Within r2SCAN meta-GGA, the (1 0 5) facet of Ta2VRe2 in P4/mmm, no. 123 is found to have a surface energy per unit area of 3.28 J/m^2.
The (4 0 -1) facet of ordered CdIn3SnAs0.5P4.5 in C2, no. 5 was studied in r2SCAN+rVV10, where its surface energy per unit area equals 0.86 J/m^2.